Calculated properties

* MgSe₈Zn₇ (space group F4̄3m, No. 216): r²SCAN large-polaron binding energy for holes 30 meV, Fröhlich binding energy for electrons 13 meV